Computed values

Q: What does r2SCAN+rVV10 give for I41/amd Mo2N(001) on F-43m BeS(100)?
A: The shortest interatomic distance across the interface is 1.61 angstrom and the dipole-induced potential shift at the interface is -0.515 eV.

Task: estimate the r2SCAN+rVV10 result for Cmc21 Si2N2O(100) on R-3 ZnSnF6(01-12).
Answer: shortest interatomic distance across the interface 1.68 angstrom

Task: estimate the r2SCAN+rVV10 result for AlTi4N3 (0001) [P63/mmc] grown on Ba5Ta4O15 (0001) [P-3m1].
Answer: shortest interatomic distance across the interface 2.03 angstrom and dipole-induced potential shift at the interface 3.12 eV

Q: What does r2SCAN+rVV10 give for Nb3Te4 (10-10) [P63/m] grown on CdF2 (110) [Fm-3m]?
A: The shortest interatomic distance across the interface is 2.11 angstrom and the dipole-induced potential shift at the interface is -0.158 eV.

Task: estimate the r2SCAN+rVV10 result for TaAs (001) [I41md] grown on Ta (110) [Im-3m].
Answer: shortest interatomic distance across the interface 2.62 angstrom

Q: What does r2SCAN+rVV10 give for ZrSiS (001) [P4/nmm] grown on SiO2 (01-11) [P3221]?
A: The shortest interatomic distance across the interface is 2.10 angstrom.

Task: estimate the r2SCAN+rVV10 result for Fd-3m ZnGa2O4(100) on Fd-3m ZnCr2O4(100).
Answer: shortest interatomic distance across the interface 1.96 angstrom and dipole-induced potential shift at the interface 0.337 eV

Q: What does r2SCAN+rVV10 give for Hf5Te4 (100) [I4/m] grown on CuAlTe2 (110) [I-42d]?
A: The shortest interatomic distance across the interface is 2.63 angstrom and the dipole-induced potential shift at the interface is -1.13 eV.

Q: What does r2SCAN+rVV10 give for TiRe (100) [Pm-3m] grown on Ca3BiN (100) [Pm-3m]?
A: The shortest interatomic distance across the interface is 1.81 angstrom.

Q: What does r2SCAN+rVV10 give for P4/mbm Mo3B2(100) on R-3m Bi2Te2Se(0001)?
A: The shortest interatomic distance across the interface is 2.35 angstrom.

Q: What does r2SCAN+rVV10 give for Al (111) [Fm-3m] grown on GaF3 (10-14) [R-3c], coincidence cell 2?
A: The shortest interatomic distance across the interface is 1.76 angstrom and the dipole-induced potential shift at the interface is -3.57 eV.

Task: estimate the r2SCAN+rVV10 result for ScRh3 (111) [Pm-3m] grown on BeO (0001)A [P63mc].
Answer: shortest interatomic distance across the interface 2.17 angstrom and dipole-induced potential shift at the interface 1.05 eV